DFT results

r2SCAN+rVV10 gives the tetragonal Cs$_2$NiBr$_5$ (100) surface (I4mm, tetragonal) (film thickness 11.3 Å) a largest local magnetic moment (spin contribution) of 0.950 μB.
r²SCAN predicts that rhombohedral RbCeS$_2$ (R-3m, rhombohedral) (+1.2% strain applied along the [1-100] axis) has a largest local magnetic moment (spin contribution) of 0.999 μB, an E(ε) − E(0) of 0.869 meV/atom and a longitudinal stress in uniaxial tension (+) or compression (−) of 0.774 GPa.